First-principles data

When Al2 F4 S1 in P42/n, No. 86 is calculated with DD-r2SCANH, the difference between the lowest direct and fundamental band gaps (E_dir − E_g) in DD-r2SCANH is 0.00 eV. We ran DD-r2SCANH with spin-orbit coupling on barium acetylide in R-3m, No. 166 and found that its difference between the lowest direct and fundamental band gaps (E_dir − E_g) in DD-r2SCANH is 0.51 eV. When K2NiF4-type barium orthostannate is calculated with DD-r2SCANH with spin-orbit coupling, the difference between the lowest direct and fundamental band gaps (E_dir − E_g) in DD-r2SCANH is 0.32 eV. When Ge1 Se3 Si1 in C2/m, No. 12 is calculated with DD-r2SCANH with spin-orbit coupling, the difference between the lowest direct and fundamental band gaps (E_dir − E_g) in DD-r2SCANH is 0.03 eV.